Q: What does DFT-r2SCAN give for Mg3Zn3S5Se (space group P1)?
A: The cell volume V is 258.8 Å³ and the number of atoms in the cell is 12.

Task: estimate the DFT-PBE result for ScAuGe (space group P6_3mc, #186).
Answer: conventional cell volume (6 atoms) 114.2 Å³

Task: estimate the r2SCANh result for Ba7RhTa16O48 (space group P-31m, #162).
Answer: cell volume V (72 atoms) 1094 Å³

Q: What does MACE-MPA-0 (machine-learned potential) give for rock-salt LuS?
A: The conventional cell volume is 157.8 Å³, the number of formula units Z is 4 and the volume per atom is 19.72 Å³.

Task: estimate the N12 result for Zr2Ta4Mo2Si3Ge (space group C2, #5).
Answer: cell volume V 393.7 Å³, number of formula units Z 2 and volume per atom 16.41 Å³

Q: What does DFT-PBEsol give for m-HfO2?
A: The unit cell volume (12 atoms) is 136.1 Å³.

Q: What does DFT-PBEsol give for LiAgS2 (space group Pnnm, #58)?
A: The volume of the unit cell is 143.7 Å³ and the number of atoms in the cell is 8.

Q: What does GFN1-xTB (tight binding) give for zinc-blende GaAs (space group F-43m, #216)?
A: The unit cell volume (8 atoms) is 192.7 Å³.